Calculated properties

At the PET-OMAD-S (machine-learned potential) level, tetragonal Mo3 Nb1 (space group P4/mmm, tetragonal) shows a Hill shear modulus of 81.29 GPa, a Hill-averaged Young's modulus of 218.2 GPa, a stiffness matrix element C11 of 388.6 GPa, a stiffness matrix element C12 of 151.8 GPa, a stiffness matrix element C13 of 152.5 GPa and a stiffness matrix element C33 of 382.8 GPa. According to DFT-PBEsol, Cd2V2O7 (space group C2/m) has a Hill shear modulus of 27.67 GPa, a Hill-averaged Young's modulus of 75.52 GPa, a ν$_{H}$ of 0.365, a longitudinal wave velocity of the polycrystalline aggregate of 5.245 km/s, a transverse sound velocity v$_{t}$ of the polycrystalline aggregate of 2.420 km/s and a Debye temperature from elastic constants of 336.6 K. At the DFT-PBEsol level, orthorhombic Al3 Ga1 P3 Sb1 (space group Amm2, orthorhombic) shows a Hill shear modulus of 40.80 GPa, a Hill-averaged Young's modulus of 103.3 GPa, a frequency of the highest optical mode at Γ in the computed cell of 427.8 1/cm, a ν$_{H}$ of 0.266, an empirical-model Hv of 6.160 GPa and a longitudinal wave velocity of the polycrystalline aggregate of 6.145 km/s. At the GFN1-xTB (tight binding) level, tetragonal As4 In5 P1 (space group I$\bar{4}$, tetragonal) shows a Hill shear modulus of 15.85 GPa, a Hill-averaged Young's modulus of 43.41 GPa, a stiffness matrix element C11 of 72.76 GPa, a stiffness matrix element C12 of 44.54 GPa, a stiffness matrix element C13 of 48.61 GPa and a stiffness matrix element C33 of 69.50 GPa. At the SevenNet-l3i5 (machine-learned potential) level, Hf2VCN2 (space group Imm2) (remark: not the ground state) shows a Hill shear modulus of 115.2 GPa, a Hill-averaged Young's modulus of 297.5 GPa, a ν$_{H}$ of 0.291, a longitudinal wave velocity of the polycrystalline aggregate of 5.924 km/s, a transverse sound velocity v$_{t}$ of the polycrystalline aggregate of 3.214 km/s and a Debye temperature from elastic constants of 478.4 K. At the MACE-MPA-0 (machine-learned potential) level, monoclinic Ba1 Cu1 P3 Si2 (space group P2$_{1}$/m, monoclinic) shows a Hill shear modulus of 19.00 GPa, a Hill-averaged Young's modulus of 48.96 GPa, a ν$_{H}$ of 0.289, a longitudinal wave velocity of the polycrystalline aggregate of 4.111 km/s, a transverse sound velocity v$_{t}$ of the polycrystalline aggregate of 2.241 km/s and a Debye temperature from elastic constants of 265.8 K. At the DFT-PBEsol level, trigonal F6 Li1 Na1 Sn1 (space group P312, trigonal) shows a Hill shear modulus of 25.50 GPa, a Hill-averaged Young's modulus of 65.17 GPa, a stiffness matrix element C11 of 74.16 GPa, a stiffness matrix element C12 of 29.60 GPa and a stiffness matrix element C13 of 36.98 GPa. According to GFN1-xTB (tight binding), In4Al2P5As (space group P3m1) has a Hill shear modulus of 25.18 GPa, a Hill-averaged Young's modulus of 66.93 GPa, a stiffness matrix element C11 of 102.4 GPa, a stiffness matrix element C12 of 48.53 GPa, a stiffness matrix element C13 of 43.31 GPa and a stiffness matrix element C33 of 111.8 GPa. At the MACE-MPA-0 (machine-learned potential) level, tetragonal Co4 Ga2 Mg1 W1 (space group P4/mmm, tetragonal) shows a Hill shear modulus of 60.35 GPa, a Hill-averaged Young's modulus of 161.5 GPa, a stiffness matrix element C11 of 295.4 GPa, a stiffness matrix element C12 of 56.36 GPa, a stiffness matrix element C13 of 140.9 GPa and a stiffness matrix element C33 of 229.0 GPa. At the PET-OMat-S (machine-learned potential) level, hexagonal Co5 Mo1 (space group P$\bar{6}$2m, hexagonal) shows a Hill shear modulus of 102.7 GPa, a Hill-averaged Young's modulus of 259.8 GPa, a stiffness matrix element C11 of 335.4 GPa, a stiffness matrix element C12 of 138.3 GPa, a stiffness matrix element C13 of 87.01 GPa and a stiffness matrix element C33 of 365.5 GPa. According to DFT-PBEsol, triclinic Br6 Ga1 Rb1 (space group P1, triclinic) has a Hill shear modulus of 2.36 GPa, a Hill-averaged Young's modulus of 6.18 GPa and a ν$_{H}$ of 0.309. According to PET-OMat-S (machine-learned potential), TaMn2Cr3 (space group Amm2) has a Hill shear modulus of 102.0 GPa, a Hill-averaged Young's modulus of 262.6 GPa, a frequency of the highest optical mode at Γ in the computed cell of 300.4 1/cm, a ΔE$_{mix}$ vs. Cmmm TaCr$_{5}$ and Cmmm TaMn$_{5}$ of -36.07 meV per atom, a ν$_{H}$ of 0.287 and a longitudinal wave velocity of the polycrystalline aggregate of 5.865 km/s. According to PET-MAD-S 1.6 (machine-learned potential), Mg2Zn2S3Te (space group P3m1) has a Hill shear modulus of 22.73 GPa, a Hill-averaged Young's modulus of 60.02 GPa, a stiffness matrix element C11 of 86.31 GPa, a stiffness matrix element C12 of 39.67 GPa, a stiffness matrix element C13 of 35.70 GPa and a stiffness matrix element C33 of 107.5 GPa. According to PET-OMat-S (machine-learned potential), orthorhombic Co1 Mn2 Pb3 (space group Cmmm, orthorhombic) has a Hill shear modulus of 20.80 GPa, a Hill-averaged Young's modulus of 8.29 GPa, a ν$_{H}$ of -0.801, a longitudinal wave velocity of the polycrystalline aggregate of 1.641 km/s, a transverse sound velocity v$_{t}$ of the polycrystalline aggregate of 1.395 km/s and a Debye temperature from elastic constants of 158.9 K. According to MACE-MPA-0 (machine-learned potential), tetragonal As3 P1 Zr8 (space group I4mm, tetragonal) has a Hill shear modulus of 63.87 GPa, a Hill-averaged Young's modulus of 167.4 GPa, a frequency of the highest optical mode at Γ in the computed cell of 302.7 1/cm, a ΔE$_{mix}$ vs. P4/nmm Zr$_{2}$As and P4/nmm Zr$_{2}$P of 8.745 meV per atom, a ν$_{H}$ of 0.311 and a longitudinal wave velocity of the polycrystalline aggregate of 5.680 km/s. At the PET-OMat-S (machine-learned potential) level, HfZr5AuSn (space group Pmm2) shows a Hill shear modulus of 60.38 GPa, a Hill-averaged Young's modulus of 153.0 GPa, a frequency of the highest optical mode at Γ in the computed cell of 247.7 1/cm, a ΔE$_{mix}$ vs. Pm$\bar{3}$ Zr$_{6}$AuSn and Pm$\bar{3}$ Hf$_{6}$AuSn of 1.633 meV per atom, a ν$_{H}$ of 0.267 and a longitudinal wave velocity of the polycrystalline aggregate of 4.553 km/s. At the PET-OMat-S (machine-learned potential) level, KRbMg2Bi2 (space group P4mm) shows a Hill shear modulus of 11.65 GPa, a Hill-averaged Young's modulus of 28.66 GPa, a stiffness matrix element C11 of 40.81 GPa, a stiffness matrix element C12 of 8.26 GPa, a stiffness matrix element C13 of 10.25 GPa and a stiffness matrix element C33 of 24.29 GPa. At the SevenNet-0 (machine-learned potential) level, orthorhombic Cd1 Zr3 (space group Fmmm, orthorhombic) shows a Hill shear modulus of 8.14 GPa, a Hill-averaged Young's modulus of 23.78 GPa, a ν$_{H}$ of 0.461, a longitudinal wave velocity of the polycrystalline aggregate of 3.978 km/s, a transverse sound velocity v$_{t}$ of the polycrystalline aggregate of 1.067 km/s and a Debye temperature from elastic constants of 128.6 K. According to SevenNet-0 (machine-learned potential), orthorhombic Co3 Ni2 Rh1 (space group Amm2, orthorhombic) has a Hill shear modulus of 68.94 GPa, a Hill-averaged Young's modulus of 184.8 GPa, a ν$_{H}$ of 0.341, a longitudinal wave velocity of the polycrystalline aggregate of 5.450 km/s, a transverse sound velocity v$_{t}$ of the polycrystalline aggregate of 2.680 km/s and a Debye temperature from elastic constants of 397.5 K. According to PET-MAD-S 1.6 (machine-learned potential), orthorhombic Ag1 Al2 Cu1 Te4 (space group Aem2, orthorhombic) has a Hill shear modulus of 17.50 GPa, a Hill-averaged Young's modulus of 46.76 GPa, a frequency of the highest optical mode at Γ in the computed cell of 329.8 1/cm, a relative energy vs. I$\bar{4}$ ordering of 38.15 meV per atom, a ν$_{H}$ of 0.336 and a longitudinal wave velocity of the polycrystalline aggregate of 3.680 km/s. At the PET-OMAD-S (machine-learned potential) level, trigonal Pb3 S2 Se1 (space group P$\bar{3}$m1, trigonal) shows a Hill shear modulus of 24.20 GPa, a Hill-averaged Young's modulus of 62.75 GPa, a stiffness matrix element C11 of 83.13 GPa, a stiffness matrix element C12 of 28.00 GPa, a stiffness matrix element C13 of 43.51 GPa and a stiffness matrix element C33 of 66.71 GPa. According to DFT-PBEsol, trigonal Cd3 Hg2 S6 Zn1 (space group P3m1, trigonal) has a Hill shear modulus of 17.89 GPa, a Hill-averaged Young's modulus of 49.02 GPa, a stiffness matrix element C11 of 84.81 GPa and a stiffness matrix element C12 of 51.53 GPa. At the MACE-MPA-0 (machine-learned potential) level, rhombohedral In1 Te2 Y1 (space group R3m, rhombohedral) shows a Hill shear modulus of 17.21 GPa, a Hill-averaged Young's modulus of 42.40 GPa, a stiffness matrix element C11 of 50.61 GPa, a stiffness matrix element C12 of 15.28 GPa, a stiffness matrix element C13 of 13.42 GPa and a stiffness matrix element C33 of 51.82 GPa. According to GFN1-xTB (tight binding), tetragonal As2 Ga3 P1 (space group I$\bar{4}$m2, tetragonal) has a Hill shear modulus of 31.87 GPa, a Hill-averaged Young's modulus of 81.32 GPa, a stiffness matrix element C11 of 108.5 GPa, a stiffness matrix element C12 of 27.83 GPa, a stiffness matrix element C13 of 45.29 GPa and a stiffness matrix element C33 of 90.10 GPa.